A native oxygen interstitial (O(i)) in a-Al3NO3 (site-averaged, E_F at the VBM, chemical potential referenced to molecular O2) was studied in HSE (remark: this method failed its lab check in oxides; a learned potential made the glass), where its formation energy in charge state 0 equals -0.70 eV and its formation energy in charge state -2 equals 3.46 eV. Within r²SCAN, thallium incorporated on the silicon site (Tl(Si)) in a-Si2N2O (average over sites, Fermi level at the valence band maximum, relative to hcp Tl and Si) (remark: the same calculation in HSE06 failed its lab check in oxides; a learned potential made the glass) is found to have a formation energy in charge state 0 of 7.16 eV, a formation energy in charge state -1 of 7.52 eV and a formation energy in charge state -2 of 10.22 eV.